Simulation summary

compound  space group  theory  r.m.s. velocity on the Fermi surface [10⁵ m/s]  plasma frequency anisotropy ω_p,mid/ω_p,min
K2Lu3Zn6Ge4  P3m1  r2SCAN  3.97  2.9